Calculated properties

r²SCAN gives zinc rhodium fluoride (ZnRhF6) in P3, No. 143 (remark: doubtful; another spin order may be lower) a magnetic moment of 1.00 μB/formula unit.